Calculated properties

Compound  Space group  Theory  Remark  Result
Ga2AlAsSb2  Imm2, #44  PET-MAD-S 1.6 (machine-learned potential)  -  unit cell volume 322.6 Å³; number of formula units Z 2
hafnium silicate  I41md, #109  PBEsol  -  unit cell volume (24 atoms) 243.0 Å³
ZrSH2  R3m  HSE06  -  unit cell volume (hexagonal axes, 12 atoms) 133.9 Å³
Pd2AuAgSn  P3m1, #156  r2SCAN-L  -  unit cell volume 97.00 Å³; number of atoms in the cell 5
BaSr2Ti3O9  P-3m1  SevenNet-0 (machine-learned potential)  -  unit cell volume 188.4 Å³; number of atoms in the cell 15
Ca3CSe  Pm-3m, #221  PET-OMat-S (machine-learned potential)  -  unit cell volume (Z = 1) 121.3 Å³
ScAgO2  P3m1, #156  r2SCAN  -  unit cell volume (4 atoms) 52.41 Å³
K4P3Br3  Cm, #8  PBE  -  unit cell volume (20 atoms) 848.5 Å³
Y2Co2I  P63/mmc, #194  r2SCAN  -  unit cell volume 234.7 Å³; number of atoms in the cell 10
rock-salt RbCl  Fm-3m  PBE  -  unit cell volume 305.2 Å³; number of formula units Z 4
monoclinic chromium(II) fluoride  -  PBE+U  -  unit cell volume 83.40 Å³; number of atoms in the cell 6
BaSn(BO3)2  R-3, #148  r2SCAN  -  unit cell volume (hexagonal axes, 30 atoms) 387.6 Å³; volume per atom 12.92 Å³
Hf2Ni2GeSi3  Pm, #6  LAK  -  unit cell volume 124.4 Å³; number of formula units Z 1
RhCu5  P4/mmm, #123  PBEsol  -  unit cell volume 71.47 Å³; number of formula units Z 1
RbSiNH4F14  I-4, #82  r2SCAN  -  unit cell volume (Z = 2) 520.8 Å³; volume per atom 12.40 Å³
Hg3PbTe4  P-43m, #215  MACE-MPA-0 (machine-learned potential)  -  unit cell volume (8 atoms) 321.3 Å³; volume per atom 40.17 Å³
zinc silicon nitride  P3m1, #156  vdW-DF-cx  -  unit cell volume 42.35 Å³; number of atoms in the cell 4
Ni4GaGe3  R3, #146  r2SCAN  -  unit cell volume (hexagonal axes, 24 atoms) 300.7 Å³; volume per atom 12.53 Å³
In2GaAs3  P63mc, #186  LDA  -  unit cell volume (12 atoms) 310.0 Å³
epsilon-Bi2O3  Pccn  SevenNet-0 (machine-learned potential)  doubtful: it relaxed to a cell whose proportions differ from the given one's by over 8%  unit cell volume (Z = 4) 413.5 Å³
GaSbO3  R-3  r2SCAN  -  unit cell volume (hexagonal axes, Z = 6) 467.7 Å³
Sc2HTe  P4/nmm  r2SCAN+rVV10  -  unit cell volume 152.9 Å³; number of atoms in the cell 8
BaCaCdS3  Cmcm, #63  PBEsol  -  unit cell volume (Z = 4) 597.8 Å³
Ag2TaNb5O16  P1, #1  PBEsol  -  unit cell volume 296.6 Å³; number of formula units Z 1